compound & symmetry & method & lightness (L*) & colour parameter a* & CIELAB b* & metric chroma C*ab \\
\hline
RhCa₃N₃ & P6₃/m & DFT (r2SCAN) & 59 & -3 & -4 & 5 \\